Simulation summary

HSE06 gives Ti2Ru5 (space group R-3m) an average DOS within approximately ±0.2 eV of the Fermi level of 0.739 states/eV per atom.
HSE06 predicts that Ta3Cr2Mo4 (space group P-3m1) (+2.25% [1-100] uniaxial strain, lateral dimensions fixed) has an average DOS within approximately ±0.2 eV of the Fermi level of 0.479 states/eV per atom, a ΔE vs. the undeformed cell of 8.370 meV per atom and a uniaxial normal stress (compression negative) of 7.315 GPa.
HSE06 gives CdSc3O (space group Pm-3m) an average DOS within approximately ±0.2 eV of the Fermi level of 0.376 states/eV per atom, a shear modulus (VRH average) of 79.90 GPa, a Young's modulus (Voigt–Reuss–Hill average) of 190.8 GPa, an elastic modulus C11 of 198.1 GPa, an elastic modulus C12 of 56.96 GPa and an elastic modulus C44 of 86.78 GPa.
r2SCAN predicts that ZrFeRu4 (space group F-43m) (in the unit cell of ZrFeCo4) has an average DOS within approximately ±0.2 eV of the Fermi level of 0.782 states/eV per atom, a spin polarization P close to the Fermi level of -17.60 % and a largest local spin magnetic moment μ_spin of 3.163 Bohr magnetons.
HSEsol gives AgZrRuRh (space group F-43m) an average DOS within approximately ±0.2 eV of the Fermi level of 0.821 states/eV per atom, a ⟨v_F⟩ of 3.757 10⁵ m/s, a shear modulus (VRH average) of 54.41 GPa, a Young's modulus (Voigt–Reuss–Hill average) of 149.4 GPa, an elastic modulus C11 of 234.3 GPa and an elastic modulus C12 of 177.4 GPa.
PBEsol gives TiTaWAl (space group P4mm) an average DOS within approximately ±0.2 eV of the Fermi level of 0.568 states/eV per atom, a ⟨v_F⟩ of 2.957 10⁵ m/s, a shear modulus (VRH average) of 80.30 GPa, a Young's modulus (Voigt–Reuss–Hill average) of 209.2 GPa, an elastic modulus C11 of 274.6 GPa and an elastic modulus C12 of 147.9 GPa.
OFR2 predicts that Ga3AlAs3N (space group Pmm2) has an average DOS within approximately ±0.2 eV of the Fermi level of 0.032 states/eV per atom.
PBEsol+D3(BJ) gives Ga2B2As3Sb (space group P3m1) ((10-10) biaxial strain, ε_∥ = +2%, ε_⊥ = 0) an average DOS within approximately ±0.2 eV of the Fermi level of 0.198 states/eV per atom.
r2SCAN+D3(BJ)-ATM+SOC gives the (11-20) RhTeS2 surface (space group R-3m) (5.3 Å thin film) an average DOS within approximately ±0.2 eV of the Fermi level of 0.549 states/eV per atom.
HSE06 gives SrCuO2 (space group Cmcm) (at 5 GPa) an average DOS within approximately ±0.2 eV of the Fermi level of 0.127 states/eV per atom.
PBEsol+D3 predicts that BaSrCu2Si2 (space group P-3m1) has an average DOS within approximately ±0.2 eV of the Fermi level of 0.667 states/eV per atom.
PBEsol gives HfTi2 (space group P-62m) (on the lattice of HfZr2) an average DOS within approximately ±0.2 eV of the Fermi level of 1.253 states/eV per atom.
r2SCAN+SOC predicts that NbAl (space group Cmcm) has an average DOS within approximately ±0.2 eV of the Fermi level of 0.298 states/eV per atom and a ⟨v_F⟩ of 4.933 10⁵ m/s.
PBEsol gives CaSb2RuO6 (space group R3) (uniaxial strain ε = -4.5% along [0001]) an average DOS within approximately ±0.2 eV of the Fermi level of 0.445 states/eV per atom, a spin polarization P close to the Fermi level of -81.57 %, a largest local spin magnetic moment μ_spin of 1.079 Bohr magnetons, a ΔE vs. the undeformed cell of 4.180 meV per atom and a uniaxial normal stress (compression negative) of -2.189 GPa.
r2SCAN gives BaPd3Ge (space group Imma) an average DOS within approximately ±0.2 eV of the Fermi level of 0.423 states/eV per atom, a shear modulus (VRH average) of 27.47 GPa, a Young's modulus (Voigt–Reuss–Hill average) of 74.49 GPa, a Poisson's ratio (Voigt–Reuss–Hill average) of 0.356, an aggregate compressional wave velocity V_P of 3.899 km s⁻¹ and a S-wave velocity of the polycrystalline material of 1.846 km s⁻¹.
LDA+SOC gives YInSc2Te2 (space group P4mm) ((001)-plane biaxial strain: +0.8%) an average DOS within approximately ±0.2 eV of the Fermi level of 1.001 states/eV per atom.
PBEsol predicts that MgPt2Al (space group I4/mmm) has an average DOS within approximately ±0.2 eV of the Fermi level of 0.236 states/eV per atom, a ⟨v_F⟩ of 10.02 10⁵ m/s, a shear modulus (VRH average) of 68.45 GPa, a Young's modulus (Voigt–Reuss–Hill average) of 181.4 GPa, an elastic modulus C11 of 235.7 GPa and an elastic modulus C12 of 141.2 GPa.
LDA gives MoOBr2 (space group C2/m) (+3.6% biaxial strain in the (100) plane) an average DOS within approximately ±0.2 eV of the Fermi level of 0.406 states/eV per atom, a ΔE vs. the undeformed cell of 44.82 meV per atom and an average in-plane stress (tensile positive) of 9.204 GPa.
HISS predicts that a (001) thin film of trinickel phosphide (approximately 10 Å thick, with Co on the outermost Ni sites) has an average DOS within approximately ±0.2 eV of the Fermi level of 0.220 states/eV per atom, a spin polarization P close to the Fermi level of 7.26 % and a largest local spin magnetic moment μ_spin of 1.850 Bohr magnetons.
HSE06 gives iridium(IV) oxide (space group P42/mnm) (uniaxial strain ε = -1.5% along [001]) an average DOS within approximately ±0.2 eV of the Fermi level of 0.383 states/eV per atom.
PBEsol gives Zr2NbAuN (space group P4/mmm) an average DOS within approximately ±0.2 eV of the Fermi level of 0.596 states/eV per atom, a shear modulus (VRH average) of 78.88 GPa, a Young's modulus (Voigt–Reuss–Hill average) of 207.9 GPa, an elastic modulus C11 of 322.1 GPa, an elastic modulus C12 of 102.4 GPa and an elastic modulus C13 of 114.4 GPa.
AM05 gives RuCoGaGe (space group F-43m) an average DOS within approximately ±0.2 eV of the Fermi level of 0.472 states/eV per atom and a ⟨v_F⟩ of 2.677 10⁵ m/s.
r2SCAN gives MgLiTe2 (space group Amm2) an average DOS within approximately ±0.2 eV of the Fermi level of 0.449 states/eV per atom, a ⟨v_F⟩ of 6.177 10⁵ m/s, an isotropically averaged Drude plasma energy of 4.143 eV and a direction-averaged resistivity scaling figure of merit (ρ_0λ) of 19.04 10⁻¹⁶ Ω m².
r2SCAN predicts that YAu2GaAl (space group P4/nmm) ((001)-plane biaxial strain: +1.6%) has an average DOS within approximately ±0.2 eV of the Fermi level of 0.433 states/eV per atom and an average in-plane stress (tensile positive) of 1.560 GPa.
TASK predicts that Ti2GaN (space group P63/mmc) (+2.25% uniaxial strain along [0001], other dimensions held) has an average DOS within approximately ±0.2 eV of the Fermi level of 0.373 states/eV per atom.
PBEsol predicts that W5MoSi2 (space group P-4m2) has an average DOS within approximately ±0.2 eV of the Fermi level of 0.438 states/eV per atom, a shear modulus (VRH average) of 147.7 GPa, a Young's modulus (Voigt–Reuss–Hill average) of 379.2 GPa, an elastic modulus C11 of 553.8 GPa, an elastic modulus C12 of 159.4 GPa and an elastic modulus C13 of 162.9 GPa.
PBEsol+SOC gives Lu2CoNi3 (space group R-3m) an average DOS within approximately ±0.2 eV of the Fermi level of 1.037 states/eV per atom, a largest local spin magnetic moment μ_spin of 0.556 Bohr magnetons and a largest magnitude of the atomic orbital moment μ_L of 0.055 Bohr magnetons.
SOGGA gives the (001) AgSn4Sb5 surface (space group I4/mmm) (15.0 Å thin film) an average DOS within approximately ±0.2 eV of the Fermi level of 0.474 states/eV per atom.
r2SCAN+SOC gives AuCu2Zn (space group I4/mmm) an average DOS within approximately ±0.2 eV of the Fermi level of 0.277 states/eV per atom and a ⟨v_F⟩ of 11.70 10⁵ m/s.
TM predicts that Ca2Fe2Pb2C (space group C2/m) has an average DOS within approximately ±0.2 eV of the Fermi level of 0.547 states/eV per atom.
PBEsol predicts that In2N (space group I41/amd) (in the unit cell of Sc2N) has an average DOS within approximately ±0.2 eV of the Fermi level of 0.457 states/eV per atom.
SG4 gives cobalt distannide (space group I4/mcm) (uniaxial strain ε = +3% along [110]) an average DOS within approximately ±0.2 eV of the Fermi level of 0.489 states/eV per atom, a ΔE vs. the undeformed cell of 9.133 meV per atom and a uniaxial normal stress (compression negative) of 5.461 GPa.